[HSE06 with spin–orbit coupling] AgZn2GaO4 (space group I-42m): Seebeck coefficient S (undoped, DOS scattering, 900 K) = -834 μV/K
[HSE06 with spin–orbit coupling] vacancy-ordered double perovskite SnCs₂I₆: Seebeck coefficient S (undoped, DOS scattering, 600 K) = -550 μV/K, Seebeck coefficient S (undoped, DOS scattering, 900 K) = -373 μV/K
[r²SCAN with spin–orbit coupling] InO (space group I4/mmm): Seebeck coefficient S (undoped, DOS scattering, 600 K) = -881 μV/K, Seebeck coefficient S (undoped, DOS scattering, 900 K) = -592 μV/K
[r²SCAN with spin–orbit coupling] InTi₂C MAX phase (remark: The undoped crystal's own electrons and holes change the coefficient by 10 μV/K or more up to 10²¹ per cm³ at 300 K, up to 10²¹ at 600 K and up to 10²¹ at 900 K, and the second set's often at heavier doping and lower temperature too. Those values hang on the overlap, and on giving electrons and holes the same relaxation time. r2SCAN can close a real gap. HSE06 gives these bands no gap): Seebeck coefficient S (undoped, DOS scattering, 300 K) = 4 μV/K, Seebeck coefficient S (undoped, DOS scattering, 600 K) = 7 μV/K, Seebeck coefficient S (undoped, DOS scattering, 900 K) = 10 μV/K
[HSE06 with spin–orbit coupling] Pd3Ga7 (space group Im-3m): Seebeck coefficient S (undoped, DOS scattering, 300 K) = -8 μV/K, Seebeck coefficient S (undoped, DOS scattering, 600 K) = -14 μV/K, Seebeck coefficient S (undoped, DOS scattering, 900 K) = -18 μV/K
[r²SCAN with spin–orbit coupling] BaAu2SnS4 (space group I222) (remark: The undoped crystal's own electrons and holes change the coefficient by 10 μV/K or more up to 10¹⁸ per cm³ at 900 K, and the second set's often at heavier doping and lower temperature too. Those values hang on the gap, and on giving electrons and holes the same relaxation time. r2SCAN usually makes a gap too narrow. HSE06 gives these bands a gap of 1.46 eV): Seebeck coefficient S (undoped, DOS scattering, 600 K) = -428 μV/K, Seebeck coefficient S (undoped, DOS scattering, 900 K) = -228 μV/K
[r²SCAN with spin–orbit coupling] MgBiTeO₆ (space group P3̄1c) (remark: The undoped crystal's own electrons and holes change the coefficient by 10 μV/K or more up to 10²¹ per cm³ at 300 K, up to 10²¹ at 600 K and up to 10²¹ at 900 K, and the second set's often at heavier doping and lower temperature too. Those values hang on the overlap, and on giving electrons and holes the same relaxation time. r2SCAN can close a real gap. HSE06 gives these bands no gap): Seebeck coefficient S (undoped, DOS scattering, 300 K) = 2 μV/K, Seebeck coefficient S (undoped, DOS scattering, 600 K) = 12 μV/K, Seebeck coefficient S (undoped, DOS scattering, 900 K) = 25 μV/K
[HSE06 with spin–orbit coupling] Bi₂Te₃ (space group R3m): Seebeck coefficient S (undoped, DOS scattering, 300 K) = -408 μV/K, Seebeck coefficient S (undoped, DOS scattering, 600 K) = -252 μV/K, Seebeck coefficient S (undoped, DOS scattering, 900 K) = -192 μV/K
[HSE06 with spin–orbit coupling] Bi₂Pb₂Se₅ (space group P3̄m1): Seebeck coefficient S (undoped, DOS scattering, 300 K) = -325 μV/K, Seebeck coefficient S (undoped, DOS scattering, 600 K) = -220 μV/K, Seebeck coefficient S (undoped, DOS scattering, 900 K) = -161 μV/K
[r²SCAN with spin–orbit coupling] orthorhombic SnCd₂O₄ (remark: The undoped crystal's own electrons and holes change the coefficient by 10 μV/K or more up to 10¹⁸ per cm³ at 900 K, and the second set's often at heavier doping and lower temperature too. Those values hang on the gap, and on giving electrons and holes the same relaxation time. r2SCAN usually makes a gap too narrow. HSE06 gives these bands a gap of 2.05 eV): Seebeck coefficient S (undoped, DOS scattering, 900 K) = -549 μV/K
[HSE06 with spin–orbit coupling] ordered MoSe₀.₅S₁.₅ (space group P3m1): Seebeck coefficient S (undoped, DOS scattering, 600 K) = 163 μV/K, Seebeck coefficient S (undoped, DOS scattering, 900 K) = 108 μV/K
[HSE06 with spin–orbit coupling] IrTaSi (space group Pnma): Seebeck coefficient S (undoped, DOS scattering, 300 K) = -9 μV/K, Seebeck coefficient S (undoped, DOS scattering, 600 K) = -16 μV/K, Seebeck coefficient S (undoped, DOS scattering, 900 K) = -19 μV/K
[HSE06 with spin–orbit coupling] ordered W₀.₅Mo₀.₅Se₂ (space group P6̄m2): Seebeck coefficient S (undoped, DOS scattering, 600 K) = 261 μV/K, Seebeck coefficient S (undoped, DOS scattering, 900 K) = 303 μV/K
[r²SCAN with spin–orbit coupling] In₂AgSbTe₂ (space group Cmc2₁) (remark: The undoped crystal's own electrons and holes change the coefficient by 10 μV/K or more up to 10¹⁸ per cm³ at 300 K, up to 10¹⁹ at 600 K and up to 10²⁰ at 900 K, and the second set's often at heavier doping and lower temperature too. Those values, of which some even have their sign reversed, hang on the gap, and on giving electrons and holes the same relaxation time. r2SCAN usually makes a gap too narrow. HSE06 gives these bands a gap of 0.35 eV): Seebeck coefficient S (undoped, DOS scattering, 300 K) = -309 μV/K, Seebeck coefficient S (undoped, DOS scattering, 600 K) = -155 μV/K, Seebeck coefficient S (undoped, DOS scattering, 900 K) = -112 μV/K
[r²SCAN with spin–orbit coupling] MgHg3Te4 (space group P-43m) (remark: The undoped crystal's own electrons and holes change the coefficient by 10 μV/K or more up to 10¹⁸ per cm³ at 300 K, up to 10¹⁹ at 600 K and up to 10¹⁹ at 900 K, and the second set's often at heavier doping and lower temperature too. Those values, of which some even have their sign reversed, hang on the gap, and on giving electrons and holes the same relaxation time. r2SCAN usually makes a gap too narrow. HSE06 gives these bands a gap of 0.48 eV): Seebeck coefficient S (undoped, DOS scattering, 300 K) = -209 μV/K, Seebeck coefficient S (undoped, DOS scattering, 600 K) = -99 μV/K, Seebeck coefficient S (undoped, DOS scattering, 900 K) = -72 μV/K
[r²SCAN with spin–orbit coupling] NaCl-type BiHo (remark: The undoped crystal's own electrons and holes change the coefficient by 10 μV/K or more up to 10²¹ per cm³ at 300 K, up to 10²¹ at 600 K and up to 10²¹ at 900 K, and the second set's often at heavier doping and lower temperature too. Those values, of which some even have their sign reversed, hang on the overlap, and on giving electrons and holes the same relaxation time. r2SCAN can close a real gap. In the DFT code and without spin-orbit coupling, HSE06 gives these bands no gap): Seebeck coefficient S (undoped, DOS scattering, 300 K) = 1 μV/K, Seebeck coefficient S (undoped, DOS scattering, 600 K) = 1 μV/K, Seebeck coefficient S (undoped, DOS scattering, 900 K) = 2 μV/K
[HSE06 with spin–orbit coupling] Cu₂YLaO₂Te₂ (space group P4mm): Seebeck coefficient S (undoped, DOS scattering, 900 K) = 468 μV/K
[HSE06 with spin–orbit coupling] AgYTe₂ (space group P4̄2₁m): Seebeck coefficient S (undoped, DOS scattering, 900 K) = 412 μV/K
[r²SCAN with spin–orbit coupling] ordered In₀.₅Al₀.₅As (space group R3m): Seebeck coefficient S (undoped, DOS scattering, 600 K) = -852 μV/K, Seebeck coefficient S (undoped, DOS scattering, 900 K) = -568 μV/K
[HSE06 with spin–orbit coupling] NiK₂As₂ (space group Cmcm): Seebeck coefficient S (undoped, DOS scattering, 900 K) = -784 μV/K
[HSE06 with spin–orbit coupling] Mg3HgTe4 (space group P-43m): Seebeck coefficient S (undoped, DOS scattering, 900 K) = -938 μV/K
[r²SCAN with spin–orbit coupling] CaMgGe (space group P-62m) (remark: The undoped crystal's own electrons and holes change the coefficient by 10 μV/K or more up to 10¹⁸ per cm³ at 300 K, up to 10¹⁹ at 600 K and up to 10²⁰ at 900 K, and the second set's often at heavier doping and lower temperature too. Those values, of which some even have their sign reversed, hang on the gap, and on giving electrons and holes the same relaxation time. r2SCAN usually makes a gap too narrow. HSE06 gives these bands a gap of 0.24 eV): Seebeck coefficient S (undoped, DOS scattering, 300 K) = -138 μV/K, Seebeck coefficient S (undoped, DOS scattering, 600 K) = -90 μV/K, Seebeck coefficient S (undoped, DOS scattering, 900 K) = -71 μV/K
[HSE06 with spin–orbit coupling] SnSe₂ (space group Fd3̄m): Seebeck coefficient S (undoped, DOS scattering, 600 K) = -761 μV/K, Seebeck coefficient S (undoped, DOS scattering, 900 K) = -520 μV/K
[HSE06 with spin–orbit coupling] ordered GaAs₀.₂₅P₀.₇₅ (space group P4̄3m): Seebeck coefficient S (undoped, DOS scattering, 900 K) = -610 μV/K